Simulation summary

Zr4Al (I4/m, #87), (001) surface plane, 6.4 Å thick film; HSE06; calculated band gap Eg 0.00 eV
InGaAl4N3P3 (Cm, #8), +3% axial strain along [100] at fixed cross-section; HSE06; calculated band gap Eg 0.81 eV
LiSrP (P-6m2, #187), (11-20) surface plane, 8.5 Å thick film; HSE06; calculated band gap Eg 1.01 eV
TiW2O8 (P-3m1, #164); N12; relative permittivity εr (electronic contribution, averaged over directions) 4.398; long-wavelength refractive index n∞ averaged over polarisation directions 2.097; signed birefringence (nε − nω) -0.194
AuSn(0001) deposited on V2C(010); r²SCAN+rVV10; interfacial work of separation 2.79 J/m^2; minimum interfacial distance 2.16 Å; contact potential difference 0.607 eV
Pb2AlTaO6 (Fm-3m); SevenNet-l3i5 (machine-learned potential); ν_VRH 0.297; longitudinal sound speed in the polycrystalline material 5.481 km s⁻¹; transverse sound velocity vt of the polycrystalline aggregate 2.947 km s⁻¹; Debye temperature from elastic constants 422.9 K
Rb2Ni2CoS4 (Fmmm, #69); r2SCAN; nearest-neighbour bond length d(Co–S) 2.20 Å; nearest-neighbour bond length d(Ni–S) 2.21 Å; nearest-neighbour bond length d(Rb–S) 3.37 Å
C6H10O3N2·H2O (P1, #1); r²SCAN+rVV10; effective electron mass at 7° to the [110] direction 1.4 mₑ; effective electron mass at 16° to the [1−10] direction 3.3 mₑ; me* at 16° from the ab-plane normal 8.0 mₑ